When In<sub>4</sub>HgTe<sub>3</sub> (space group P-43m) is calculated with r²SCAN+rVV10, the volume is 37 Å³/atom. When CaGeB<sub>2</sub>O<sub>6</sub> (space group R-3) is calculated with DFT-r2SCAN, the vibrational free energy (50 K) is 103 meV/atom, the vibrational free energy (100 K) is 102 meV/atom, the vibrational free energy (200 K) is 97 meV/atom, the vibrational free energy (298 K) is 86 meV/atom, the vibrational free energy (600 K) is 24 meV/atom and the vibrational free energy (1000 K) is -108 meV/atom. When V<sub>3</sub>Mn<sub>2</sub>Pb<sub>2</sub>NaO<sub>12</sub> (space group C2/c) is calculated with r²SCAN+U, the shear modulus is 35 GPa and the Young's modulus is 93 GPa. When CrPd4Au (space group C2/m) is calculated with DFT-r2SCAN, the mean Bader basin volume (Cr) is 10.9 Å³, the mean Bader basin volume (Pd) is 15.8 Å³ and the mean Bader basin volume (Au) is 17.5 Å³. When the gold(111) [Fm-3m]/lead(II) oxide (100) [Pbcm] interface is calculated with r²SCAN+rVV10, the shortest distance across is 2.91 Å and the interface dipole is 1.33 eV. When YRa2O3Cl (space group P4/nmm) is calculated with DFT-r2SCAN, the electrons per atom (filled shells, Y 4d) is 1.4, the band centre from the valence band top (filled shells, Y 4d) is -1.53 eV, the electrons per atom (filled shells, O 2p) is 5.2, the band centre from the valence band top (filled shells, O 2p) is -0.88 eV, the electrons per atom (filled shells, Cl 3p) is 5.7 and the band centre from the valence band top (filled shells, Cl 3p) is -2.68 eV. When GaAtBr (space group P1) is calculated with r²SCAN+rVV10 shifted to the HSE06 gap, the refractive index at long wavelengths is 2.20, the electronic permittivity is 4.83, the refractive index at 589 nm is 2.39, the birefringence at long wavelengths is 0.162, the birefringence at 589 nm is 0.210 and the onset of direct absorption at 1 per μm is 2.49 eV. When Zn<sub>6</sub>PdIr (space group Pmm2) is calculated with DFT-r2SCAN, the mean Bader charge (Ir) is -1.14 e, the mean Bader charge (Pd) is -0.68 e and the mean Bader charge (Zn) is 0.30 e. When Y3N2 (space group R-3m) is calculated with r²SCAN+D4, the ratio of the second-greatest to the greatest of the three principal plasma energies is 1 and the share of sunlight that a flat surface absorbs is 61 %. When AlZnEr (space group P6<sub>3</sub>/mmc) is calculated with DFT-r2SCAN, the wavelength (dip in reflectance) is 480 nm and the reflectance (dip in reflectance) is 31 %. We ran r²SCAN+SOC on electron carriers in ordered Ba<sub>1.5</sub>Ca<sub>0.5</sub>Ge (space group Ibam) (remark: The undoped crystal's own electrons and holes change the coefficient by 10 μV/K or more up to 10¹⁸ per cm³ at 300 K, up to 10¹⁹ at 600 K and up to 10²⁰ at 900 K, and the second set's often at heavier doping and lower temperature too. Those values hang on the gap, and on giving electrons and holes the same relaxation time. r2SCAN usually makes a gap too narrow. HSE06 gives these bands a gap of 0.33 eV) and found that its highest power factor over relaxation time (300 K) is 3.3 ×10¹⁰ W/(m K² s), its highest power factor over relaxation time (600 K) is 12 ×10¹⁰ W/(m K² s) and its highest power factor over relaxation time (900 K) is 19 ×10¹⁰ W/(m K² s). We ran r²SCAN and r²SCAN+rVV10 on BaCaMgAsP (space group Cmc21) (remark: signs depend on the cell's orientation) and found that its electrons' part of the Pockels coefficient (r33) is 2.81 pm/V, its electrons' part of the Pockels coefficient (r13) is 0.28 pm/V, its electrons' part of the Pockels coefficient (r42) is 0.03 pm/V, its electrons' part of the Pockels coefficient (r23) is 0.03 pm/V and its electrons' part of the Pockels coefficient (r51) is 0.28 pm/V. We ran DFT (LDA) on Al<sub>4</sub>NAs<sub>3</sub> (space group Amm2) and found that its density of states within about 0.2 eV of the Fermi level is 0.118 states/eV per atom. We ran DFT (LDA) on Ag3Al4 (space group R-3m) and found that its volume is 16 Å³/atom. When CaLaCuSi3 (space group Fmmm) is calculated with DFT-r2SCAN, the net moment is 0.0 μB/atom. When PbHgSSe (space group P3m1) is calculated with DFT-PBEsol, the energy of formation is -0.2 eV/atom. We ran r²SCAN+U on WNpCsO6 (space group Imma) and found that its energy above hull is 42 meV/atom and its density is 6.87 g/cm³. When Fe<sub>2</sub>Ta<sub>3</sub>Si (space group Pm) is calculated with DFT-r2SCAN, the volume is 15 Å³/atom. When Pt<sub>2</sub>Mo (space group Fd-3m) is calculated with DFT-r2SCAN, the resistivity times mean free path, ρλ (mean over directions) is 57.46 10⁻¹⁶ Ω m². When K<sub>4</sub>GeO<sub>4</sub> (space group P2<sub>1</sub>/c) is calculated with DFT-r2SCAN, the elastic constant (C46) is -3.5 GPa. When the BaSi2-type BaGe<sub>2</sub>(100) surface (Ba termination above Ge) is calculated with DFT-r2SCAN, the calculated gap at face is 0.81 eV. When ZnK2Br3Cl (space group P21/m) is calculated with DFT-HSE06, the calculated band gap is 5.1 eV. When Pt<sub>2</sub>PdSrO<sub>6</sub> (space group Cmmm) (+1.5% biaxial strain in the (100) plane) is calculated with DFT-HSE06, the lowest optical phonon at the zone centre (negative if imaginary) is 112.6 cm⁻¹. We ran DFT-r2SCAN on Mn3Sn2 (space group Pnma) and found that its states at Fermi level with spin-orbit coupling is 0.61 per eV per atom. When In2AlGaP2Sb2 (space group Cm) (-2.4% biaxial strain in the (010) plane) is calculated with DFT-PBEsol, the lowest optical phonon at the zone centre (negative if imaginary) is 35.55 cm⁻¹. We ran r²SCAN+rVV10 on the (001) surface of La4C2Br5 (space group Immm) (ending in LaBr2 over C) and found that its surface energy is 0.3 J/m2. When HfCo<sub>2</sub>Si (space group P6<sub>3</sub>/mmc) is calculated with DFT-r2SCAN, the energy of formation is -0.5 eV/atom. When NaAgCoBr4 (space group I-4) is calculated with r²SCAN+U+rVV10, the mean Bader basin volume (Na) is 10.4 Å³, the mean Bader basin volume (Ag) is 22.6 Å³, the mean Bader basin volume (Co) is 14.7 Å³ and the mean Bader basin volume (Br) is 38.7 Å³. We ran r²SCAN+rVV10 on the Ba<sub>2</sub>NF(10-14) [R-3m]/indium sulfide (001) [I4<sub>1</sub>/amd] interface and found that its work of separation is 1.14 J/m² and its shortest distance across is 2.26 Å. We ran HSE06+BSE on double perovskite TaAlSr<sub>2</sub>O<sub>6</sub> (at 2.5 GPa) and found that its binding energy of the lowest direct exciton is 0.720 eV and its refractive index at 589 nm with excitons is 2.121. We ran SevenNet-l3i5 (machine-learned potential) on Zn<sub>2</sub>BeMnO<sub>4</sub> (space group I-42m) (on the lattice of MgBeZn2O4) (remark: without LO-TO splitting) and found that its top optical phonon is 654 cm-1. We ran r²SCAN+rVV10 on PF<sub>3</sub> (space group Pna2<sub>1</sub>) and found that its volume is 16 Å³/atom.